Computed values

With r2SCAN+rVV10, we obtain for half-Heusler YNiSb(110) with a rhombohedral LaCuO₃(10-14) overlayer a shortest distance across of 1.98 Å and an interface dipole of 2.15 eV. With r2SCAN+rVV10, we obtain for monoclinic TaSb₂(20-1) with a tetragonal TaP(001) overlayer a shortest distance across of 2.64 Å. With r2SCAN+rVV10, we obtain for tetragonal PbTiO₃(100) with an antifluorite Ir₂P(110) overlayer, lattice match 2 a shortest distance across of 2.10 Å and an interface dipole of 1.16 eV. Calculations on cubic Si(111) with a hexagonal ZnO(0001)B overlayer, lattice match 3 with r2SCAN+rVV10 yield a shortest distance across of 1.71 Å. With r2SCAN+rVV10, we obtain for rhombohedral RbHoO₂(10-14) with a CsCl-type NdCd(110) overlayer a shortest distance across of 2.28 Å and an interface dipole of 2.59 eV. Calculations on hexagonal MnTe(0001) with a hexagonal Mg(0001) overlayer with r2SCAN+rVV10 yield a shortest distance across of 2.79 Å and an interface dipole of -1.06 eV. Calculations on sulvanite-type Cu₃TaTe₄(110) with a fcc Pt(110) overlayer with r2SCAN+rVV10 yield a shortest distance across of 2.48 Å and an interface dipole of 0.31 eV. With r2SCAN+rVV10, we obtain for tetragonal ZnGeP₂(100) with a tetragonal ZnSiAs₂(100) overlayer, lattice match 3 a shortest distance across of 2.26 Å. Calculations on tetragonal HfO₂(101) with a hexagonal Nb₂GaC(0001) overlayer with r2SCAN+rVV10 yield a shortest distance across of 2.17 Å and an interface dipole of 0.68 eV. Calculations on rhombohedral Bi₂Se₃(0001) with a cubic Nb₃Pt(111) overlayer with r2SCAN+rVV10 yield a shortest distance across of 2.59 Å and an interface dipole of -1.78 eV. Calculations on trigonal SnS₂(0001) with a cubic LaSb(100) overlayer with r2SCAN+rVV10 yield a shortest distance across of 2.96 Å and an interface dipole of -1.39 eV. With r2SCAN+rVV10, we obtain for monoclinic Sb₂AsS₂(20-1) with a hexagonal V₂AlC(0001) overlayer a shortest distance across of 2.31 Å and an interface dipole of 0.52 eV. With r2SCAN+rVV10, we obtain for cubic SiC₂N₄(111) with a tetragonal TiAl(101) overlayer a shortest distance across of 2.00 Å. With r2SCAN+rVV10, we obtain for orthorhombic Sr₃Sn₂O₇(001) with a hexagonal WB₂(0001) overlayer a shortest distance across of 2.09 Å and an interface dipole of 1.33 eV. Calculations on cubic SrO(100) with a fcc Cu(100) overlayer with r2SCAN+rVV10 yield a shortest distance across of 2.25 Å and an interface dipole of 2.95 eV. With r2SCAN+rVV10, we obtain for cubic PbTe(111) with a cubic LaRu₂(111) overlayer a shortest distance across of 2.72 Å. With r2SCAN+rVV10, we obtain for monoclinic HfO₂(111) with a bcc Na(110) overlayer a shortest distance across of 2.21 Å and an interface dipole of -0.201 eV. Calculations on Pm-3m ZrRu(100) on I-42d CuAlTe2(001) with r2SCAN+rVV10 yield a shortest distance across of 2.48 Å. Calculations on tetragonal AlInP₂(001) [zincblende (100)] with a tetragonal ZnSnAs₂(100) overlayer, lattice match 4 with r2SCAN+rVV10 yield a shortest distance across of 2.32 Å. Calculations on hexagonal ZnS(10-10) [4H polytype] with an orthorhombic TiGe₂(111) overlayer with r2SCAN+rVV10 yield a shortest distance across of 2.31 Å and an interface dipole of -0.88 eV. With r2SCAN+rVV10, we obtain for P6322 Ni3N(0001) on I4/mmm Ca4As2O(101) a shortest distance across of 2.38 Å and an interface dipole of 3.12 eV. With r2SCAN+rVV10, we obtain for cubic Lu₂O₃(110) with a fcc Rh(110) overlayer a shortest distance across of 2.03 Å and an interface dipole of 2.14 eV. With r2SCAN+rVV10, we obtain for P63mc MoN(10-10) on Ibam SiSe2(110) a shortest distance across of 2.58 Å. With r2SCAN+rVV10, we obtain for Fddd TiSi2(111) on Fddd RuGa2(111) a shortest distance across of 2.43 Å and an interface dipole of 0.31 eV.